{"formula": "Cs₂RbKV₂O₇", "sg": "C2/m", "xc": "DFT (r2SCAN)", "volume [Å³ per atom]": 19.9}